amorphous SiZrO$_{x}$N$_{y}$ (Si:Zr = 78:22, O:N = 24:76) by r2SCAN+rVV10 (remark: a learned potential made the glass) → vibrational entropy at room temperature 1.48 k_B per atom, zero-point energy (ZPE) 101 meV per atom
amorphous SiAlO$_{x}$N$_{y}$ (Si:Al = 81:19, O:N = 50:50) by r2SCAN+rVV10 (remark: a learned potential made the glass) → vibrational entropy at room temperature 1.41 k_B per atom, zero-point energy (ZPE) 106 meV per atom
amorphous Zr$_{0.51}$Si$_{0.49}$O$_{2}$ by r2SCAN+rVV10 (remark: a learned potential made the glass) → vibrational entropy at room temperature 2.01 k_B per atom, zero-point energy (ZPE) 85.6 meV per atom
amorphous HfAlO$_{x}$N$_{y}$ (Hf:Al = 54:46, O:N = 50:50) by r2SCAN+rVV10 (remark: a learned potential made the glass) → vibrational entropy at room temperature 2.10 k_B per atom, zero-point energy (ZPE) 78.1 meV per atom